DFT results

Formula & Space group & Functional & Electron-phonon resistivity at 300 K [micro-ohm cm] \\
\hline
TiMo6Ga & Amm2 & r²SCAN & 60.8 \\
SrRh2As2 & P21/c & GGA-PBEsol & 69.0 \\
CuLaSb & P63/mmc & GGA-PBEsol & 85.5 \\
PdIrSi & F-43m & r²SCAN & 3.6 \\
NiHo2Ge6 & Amm2 & r²SCAN & 39.0 \\
Mo4TaW & Cmmm & GGA-PBEsol & 5.6 \\
PdRh & P4/mmm & GGA-PBEsol & 7.9 \\
Ir3VY2 & R-3m & PBEsol+SOC & 24.0 \\
PdPtRhHf & Pmmm & GGA-PBEsol & 18.2 \\
AlHf5C2 & P-6m2 & r²SCAN & 36.0 \\
SnZnTb & P63/mmc & r²SCAN & 30.0 \\
SnNiSrN & P4/nmm & GGA-PBEsol & 40.1 \\